Formula  Space group  Theory  Remark  Result
Zn(NH3)2Se4  P2_1, No. 4  HSE06+SOC  -  thermoelectric power of the undoped crystal at 900 K with density-of-states scattering -976 uV/K
Ruddlesden-Popper Ba3Zr2S7  I4/mmm, No. 139  r2SCAN+SOC  The undoped crystal's own electrons and holes change the coefficient by 10 μV/K or more up to 10¹⁸ per cm³ at 600 K and up to 10¹⁹ at 900 K, and the second set's often at heavier doping and lower temperature too. Those values, of which some even have their sign reversed, hang on the gap, and on giving electrons and holes the same relaxation time. r2SCAN usually makes a gap too narrow. HSE06 gives these bands a gap of 1.24 eV  thermoelectric power of the undoped crystal at 600 K with density-of-states scattering -693 uV/K; thermoelectric power of the undoped crystal at 900 K with density-of-states scattering -486 uV/K
BaPtO2  Cmcm, No. 63  r2SCAN+SOC  The undoped crystal's own electrons and holes change the coefficient by 10 μV/K or more up to 10¹⁸ per cm³ at 900 K, and the second set's often at heavier doping and lower temperature too. Those values hang on the gap, and on giving electrons and holes the same relaxation time. r2SCAN usually makes a gap too narrow. HSE06 gives these bands a gap of 1.85 eV  thermoelectric power of the undoped crystal at 600 K with density-of-states scattering -808 uV/K; thermoelectric power of the undoped crystal at 900 K with density-of-states scattering -507 uV/K
1T-PtS2  P-3m1  HSE06+SOC  -  thermoelectric power of the undoped crystal at 600 K with density-of-states scattering -498 uV/K; thermoelectric power of the undoped crystal at 900 K with density-of-states scattering -158 uV/K
CaPd3Ti4O12  Im-3, No. 204  r2SCAN+SOC  The undoped crystal's own electrons and holes change the coefficient by 10 μV/K or more up to 10¹⁹ per cm³ at 600 K and up to 10²⁰ at 900 K, and the second set's often at heavier doping and lower temperature too. Those values, of which some even have their sign reversed, hang on the gap, and on giving electrons and holes the same relaxation time. r2SCAN usually makes a gap too narrow. HSE06 gives these bands a gap of 2.12 eV; The holes are so heavy that they may hop rather than move in bands, which the calculation assumes  thermoelectric power of the undoped crystal at 600 K with density-of-states scattering -626 uV/K; thermoelectric power of the undoped crystal at 900 K with density-of-states scattering -451 uV/K
Ba2Ca2P2Se  I4/mmm  r2SCAN+SOC  The undoped crystal's own electrons and holes change the coefficient by 10 μV/K or more up to 10¹⁸ per cm³ at 600 K and up to 10¹⁹ at 900 K, and the second set's often at heavier doping and lower temperature too. Those values, of which some even have their sign reversed, hang on the gap, and on giving electrons and holes the same relaxation time. r2SCAN usually makes a gap too narrow. HSE06 gives these bands a gap of 1.00 eV  thermoelectric power of the undoped crystal at 600 K with density-of-states scattering -496 uV/K; thermoelectric power of the undoped crystal at 900 K with density-of-states scattering -349 uV/K
CuGePS  R3m  HSE06+SOC  -  thermoelectric power of the undoped crystal at room temperature with density-of-states scattering -560 uV/K; thermoelectric power of the undoped crystal at 600 K with density-of-states scattering -319 uV/K; thermoelectric power of the undoped crystal at 900 K with density-of-states scattering -233 uV/K
BaCaPb  Pnma, No. 62  r2SCAN+SOC  The undoped crystal's own electrons and holes change the coefficient by 10 μV/K or more up to 10¹⁹ per cm³ at 600 K and up to 10²⁰ at 900 K, and the second set's often at heavier doping and lower temperature too. Those values, of which some even have their sign reversed, hang on the gap, and on giving electrons and holes the same relaxation time. r2SCAN usually makes a gap too narrow  thermoelectric power of the undoped crystal at room temperature with density-of-states scattering -530 uV/K; thermoelectric power of the undoped crystal at 600 K with density-of-states scattering -278 uV/K; thermoelectric power of the undoped crystal at 900 K with density-of-states scattering -190 uV/K
NiSi64  P-43m  r2SCAN+SOC  The undoped crystal's own electrons and holes change the coefficient by 10 μV/K or more up to 10¹⁸ per cm³ at 600 K and up to 10¹⁹ at 900 K, and the second set's often at heavier doping and lower temperature too. Those values, of which some even have their sign reversed, hang on the gap, and on giving electrons and holes the same relaxation time. HSE06 gives these bands a gap of 0.98 eV  thermoelectric power of the undoped crystal at room temperature with density-of-states scattering -822 uV/K; thermoelectric power of the undoped crystal at 600 K with density-of-states scattering -393 uV/K; thermoelectric power of the undoped crystal at 900 K with density-of-states scattering -263 uV/K
ordered Hf0.5Ti0.5S2  P2/m, No. 10  r2SCAN+SOC  The undoped crystal's own electrons and holes change the coefficient by 10 μV/K or more up to 10¹⁹ per cm³ at 600 K and up to 10¹⁹ at 900 K, and the second set's often at heavier doping and lower temperature too. Those values hang on the gap, and on giving electrons and holes the same relaxation time. r2SCAN usually makes a gap too narrow. HSE06 gives these bands a gap of 1.08 eV  thermoelectric power of the undoped crystal at room temperature with density-of-states scattering -79 uV/K; thermoelectric power of the undoped crystal at 600 K with density-of-states scattering 158 uV/K; thermoelectric power of the undoped crystal at 900 K with density-of-states scattering 188 uV/K
LiSrSb  Pnma, No. 62  HSE06+SOC  -  thermoelectric power of the undoped crystal at 600 K with density-of-states scattering 495 uV/K; thermoelectric power of the undoped crystal at 900 K with density-of-states scattering 343 uV/K
rock-salt SnSe  Fm-3m  HSE06+SOC  -  thermoelectric power of the undoped crystal at room temperature with density-of-states scattering -36 uV/K; thermoelectric power of the undoped crystal at 600 K with density-of-states scattering -1 uV/K; thermoelectric power of the undoped crystal at 900 K with density-of-states scattering 6 uV/K
SrAg2SnSe2S2  C2, No. 5  HSE06+SOC  -  thermoelectric power of the undoped crystal at 600 K with density-of-states scattering -322 uV/K; thermoelectric power of the undoped crystal at 900 K with density-of-states scattering -207 uV/K
Ba2Ca2Bi2Se  I4/mmm  r2SCAN+SOC  The undoped crystal's own electrons and holes change the coefficient by 10 μV/K or more up to 10¹⁸ per cm³ at 600 K and up to 10¹⁹ at 900 K, and the second set's often at heavier doping and lower temperature too. Those values hang on the gap, and on giving electrons and holes the same relaxation time. r2SCAN usually makes a gap too narrow. HSE06 gives these bands a gap of 0.45 eV  thermoelectric power of the undoped crystal at room temperature with density-of-states scattering -166 uV/K; thermoelectric power of the undoped crystal at 600 K with density-of-states scattering -127 uV/K; thermoelectric power of the undoped crystal at 900 K with density-of-states scattering -86 uV/K
CdAs2  I4_122, No. 98  HSE06+SOC  -  thermoelectric power of the undoped crystal at 600 K with density-of-states scattering -694 uV/K; thermoelectric power of the undoped crystal at 900 K with density-of-states scattering -515 uV/K
rock-salt TbBi  -  r2SCAN+SOC  The undoped crystal's own electrons and holes change the coefficient by 10 μV/K or more up to 10²¹ per cm³ at 300 K, up to 10²¹ at 600 K and up to 10²¹ at 900 K, and the second set's often at heavier doping and lower temperature too. Those values, of which some even have their sign reversed, hang on the overlap, and on giving electrons and holes the same relaxation time. r2SCAN can close a real gap. In the DFT code and without spin-orbit coupling, HSE06 gives these bands no gap  thermoelectric power of the undoped crystal at room temperature with density-of-states scattering 0 uV/K; thermoelectric power of the undoped crystal at 600 K with density-of-states scattering 1 uV/K; thermoelectric power of the undoped crystal at 900 K with density-of-states scattering 1 uV/K
NaCl-type GaN  -  r2SCAN+SOC  The undoped crystal's own electrons and holes change the coefficient by 10 μV/K or more up to 10¹⁸ per cm³ at 900 K, and the second set's often at heavier doping and lower temperature too. Those values hang on the gap, and on giving electrons and holes the same relaxation time. r2SCAN usually makes a gap too narrow. HSE06 gives these bands a gap of 1.90 eV  thermoelectric power of the undoped crystal at 900 K with density-of-states scattering -638 uV/K
luzonite-type In0.75Ga0.25As  P-43m, No. 215  r2SCAN+SOC  The undoped crystal's own electrons and holes change the coefficient by 10 μV/K or more up to 10¹⁸ per cm³ at 300 K, up to 10¹⁹ at 600 K and up to 10¹⁹ at 900 K, and the second set's often at heavier doping and lower temperature too. Those values, of which some even have their sign reversed, hang on the gap, and on giving electrons and holes the same relaxation time. r2SCAN usually makes a gap too narrow. HSE06 gives these bands a gap of 0.48 eV  thermoelectric power of the undoped crystal at room temperature with density-of-states scattering -222 uV/K; thermoelectric power of the undoped crystal at 600 K with density-of-states scattering -98 uV/K; thermoelectric power of the undoped crystal at 900 K with density-of-states scattering -67 uV/K
LaAg3S3  R-3, No. 148  r2SCAN+SOC  -  thermoelectric power of the undoped crystal at 900 K with density-of-states scattering -891 uV/K
CdZn4O5  I-4m2  r2SCAN+SOC  The undoped crystal's own electrons and holes change the coefficient by 10 μV/K or more up to 10¹⁸ per cm³ at 600 K and up to 10¹⁹ at 900 K, and the second set's often at heavier doping and lower temperature too. Those values, of which some even have their sign reversed, hang on the gap, and on giving electrons and holes the same relaxation time. r2SCAN usually makes a gap too narrow. HSE06 gives these bands a gap of 1.88 eV  thermoelectric power of the undoped crystal at 600 K with density-of-states scattering -538 uV/K; thermoelectric power of the undoped crystal at 900 K with density-of-states scattering -339 uV/K
BiInS3  P21/m  HSE06+SOC  -  thermoelectric power of the undoped crystal at 900 K with density-of-states scattering -711 uV/K
BaAg2SiSe4  I222, No. 23  HSE06+SOC  -  thermoelectric power of the undoped crystal at 600 K with density-of-states scattering -531 uV/K; thermoelectric power of the undoped crystal at 900 K with density-of-states scattering -301 uV/K
AgHg2AlS4  I-42m, No. 121  r2SCAN+SOC  The undoped crystal's own electrons and holes change the coefficient by 10 μV/K or more up to 10¹⁹ per cm³ at 900 K, and the second set's often at heavier doping and lower temperature too. Those values, of which some even have their sign reversed, hang on the gap, and on giving electrons and holes the same relaxation time. r2SCAN usually makes a gap too narrow. HSE06 gives these bands a gap of 1.55 eV  thermoelectric power of the undoped crystal at 600 K with density-of-states scattering -626 uV/K; thermoelectric power of the undoped crystal at 900 K with density-of-states scattering -392 uV/K
MgHg2Te3  Cc, No. 9  HSE06+SOC  -  thermoelectric power of the undoped crystal at 600 K with density-of-states scattering -636 uV/K; thermoelectric power of the undoped crystal at 900 K with density-of-states scattering -419 uV/K